hexagonal HfBaSi3O9 (#188), K substitutional on Ba (KBa) by r²SCAN with HSE06 band edges (remark: further charges may be stable) => ε(0/-) − Ev 1.33 eV, Ec − ε(0/-) 5.15 eV